Computed values

crystal	symmetry	functional	result
MgHgS2	P3m1, No. 156	DFT (r2SCAN)	average second-order on-site IFC of Mg atoms 102 N/m; average second-order on-site IFC of Hg atoms 72 N/m; average second-order on-site IFC of S atoms 117 N/m
TlAlSiO4	Pnma, No. 62	DFT (r2SCAN)	average second-order on-site IFC of Tl atoms 31 N/m; average second-order on-site IFC of Al atoms 470 N/m; average second-order on-site IFC of Si atoms 759 N/m; average second-order on-site IFC of O atoms 339 N/m
Sr2BiScO6	P2_1/c, No. 14	DFT (r2SCAN)	average second-order on-site IFC of Sr atoms 107 N/m; average second-order on-site IFC of Bi atoms 502 N/m; average second-order on-site IFC of Sc atoms 235 N/m; average second-order on-site IFC of O atoms 158 N/m
HfSe3	P21/m	r²SCAN+rVV10	average second-order on-site IFC of Hf atoms 199 N/m; average second-order on-site IFC of Se atoms 129 N/m
C2H5CdN3O5S	P-1	r²SCAN+rVV10	average second-order on-site IFC of Cd atoms 140 N/m; average second-order on-site IFC of C atoms 891 N/m; average second-order on-site IFC of O atoms 390 N/m; average second-order on-site IFC of N atoms 723 N/m; average second-order on-site IFC of H atoms 243 N/m; average second-order on-site IFC of S atoms 1212 N/m
Rb3VO(CO3)(O2)2	Cm, No. 8	DFT (r2SCAN)	average second-order on-site IFC of Rb atoms 40 N/m; average second-order on-site IFC of V atoms 708 N/m; average second-order on-site IFC of C atoms 891 N/m; average second-order on-site IFC of O atoms 298 N/m
CaZn2(O2)(PO4)2	C2/c, No. 15	DFT (r2SCAN)	average second-order on-site IFC of Ca atoms 122 N/m; average second-order on-site IFC of Zn atoms 188 N/m; average second-order on-site IFC of P atoms 1023 N/m; average second-order on-site IFC of O atoms 361 N/m
BaTi4O9	Pmmn, No. 59	DFT (r2SCAN)	average second-order on-site IFC of Ba atoms 55 N/m; average second-order on-site IFC of Ti atoms 373 N/m; average second-order on-site IFC of O atoms 210 N/m
CaCl2·2H2O	Pbcn, No. 60	r²SCAN+rVV10	average second-order on-site IFC of Ca atoms 118 N/m; average second-order on-site IFC of O atoms 568 N/m; average second-order on-site IFC of H atoms 269 N/m; average second-order on-site IFC of Cl atoms 54 N/m
BaCaFe4O7	Cc, No. 9	r²SCAN+U	average second-order on-site IFC of Ba atoms 77 N/m; average second-order on-site IFC of Ca atoms 128 N/m; average second-order on-site IFC of Fe atoms 251 N/m; average second-order on-site IFC of O atoms 176 N/m
ZrCuSiP	P4/nmm, No. 129	DFT (r2SCAN)	average second-order on-site IFC of Zr atoms 203 N/m; average second-order on-site IFC of Cu atoms 98 N/m; average second-order on-site IFC of Si atoms 147 N/m; average second-order on-site IFC of P atoms 165 N/m
CaPO3F·2H2O	P-1	r²SCAN+rVV10	average second-order on-site IFC of Ca atoms 143 N/m; average second-order on-site IFC of H atoms 262 N/m; average second-order on-site IFC of P atoms 1065 N/m; average second-order on-site IFC of O atoms 437 N/m; average second-order on-site IFC of F atoms 200 N/m
MgCoCr4O8	I-4m2, No. 119	r²SCAN+U	average second-order on-site IFC of Mg atoms 198 N/m; average second-order on-site IFC of Co atoms 194 N/m; average second-order on-site IFC of Cr atoms 379 N/m; average second-order on-site IFC of O atoms 243 N/m
KCu2(SO4)2(OH)2	C2/m, No. 12	DFT (r2SCAN)	average second-order on-site IFC of K atoms 47 N/m; average second-order on-site IFC of Cu atoms 302 N/m; average second-order on-site IFC of H atoms 273 N/m; average second-order on-site IFC of S atoms 1149 N/m; average second-order on-site IFC of O atoms 368 N/m
GeSiON2	P2_1, No. 4	DFT (r2SCAN)	average second-order on-site IFC of Ge atoms 533 N/m; average second-order on-site IFC of Si atoms 625 N/m; average second-order on-site IFC of O atoms 334 N/m; average second-order on-site IFC of N atoms 437 N/m
LiSrSb	Pnma, No. 62	r²SCAN+rVV10	average second-order on-site IFC of Li atoms 37 N/m; average second-order on-site IFC of Sr atoms 63 N/m; average second-order on-site IFC of Sb atoms 74 N/m